Computed values

- La₀.₁₈₁₈Si₀.₁₈₁₈O₀.₆₃₆₄ glass, Ba on the La site, site average: DFT (r2SCAN) (remark: the same calculation in HSE06 failed its lab check; a learned potential made the glass) (0/-1) charge transition level above the VBM 0.49 eV
- Y₂Ni₂Au (P4/mbm): DFT (r2SCAN) CIELAB lightness L* 81, a* 0.00, CIELAB b* 2, metric chroma C*ab 2
- spinel Ho₂CdS₄, at T = 300 K: r2SCAN+rVV10 frequency ω at which the normalized cumulative κL reaches 50% 27 cm-1, frequency ω at which the normalized cumulative κL reaches 90% 94 cm-1
- C₉H₁₄N₂O₇ (P2₁): r2SCAN+rVV10 electron DOS mass mde 7.1 m_e, effective density of states in the conduction band at 300 K 4.8e+20 cm⁻³, spacing of the two lowest CBs 0.00 eV, effective hole mass 36 m_e, valence-band density-of-states effective mass 20 m_e, valence-band effective DOS at 300 K 2.2e+21 cm⁻³